At the r²SCAN level, In3AlN4 (Cm) (at 600 K) shows an a-axis lattice thermal conductivity of 21 W m-1 K-1, a κ_lat (b axis) of 28 W m-1 K-1 and a c-axis phonon thermal conductivity k_ph of 22 W m-1 K-1.
In the lab, V2O5 (Pmmn) shows a thermal conductivity of 4.4 W/(m K) (298 K). According to r²SCAN+rVV10, vanadium(V) oxide (V2O5) (Pnma, #62) (at a temperature of 300 K) has an a-axis lattice thermal conductivity of 2.8 W m-1 K-1, a κ_lat (b axis) of 7.5 W m-1 K-1 and a c-axis phonon thermal conductivity k_ph of 1.6 W m-1 K-1.
At the r²SCAN level, NaSr3NbO6 (R-3c, #167) (at a temperature of 600 K) shows a lattice contribution to the thermal conductivity of 2.1 W m-1 K-1, a lattice thermal conductivity κ_l in the absence of isotopic disorder of 2.1 W m-1 K-1, a lattice thermal conductivity at a grain size of 100 nm of 1.8 W m-1 K-1, a phonon thermal diffusivity D_ph of 0.79 mm²/s, a volumetric specific heat at constant volume of 2.71 MJ/(m³ K) and an anharmonic linewidth/frequency (heat-capacity-weighted, %) of 6.0.
According to r²SCAN, SrBiO(AsO4) (P-1, #2) (at a temperature of 600 K) has an a-axis lattice thermal conductivity of 1.6 W m-1 K-1, a κ_lat (b axis) of 1.5 W m-1 K-1 and a c-axis phonon thermal conductivity k_ph of 1.8 W m-1 K-1.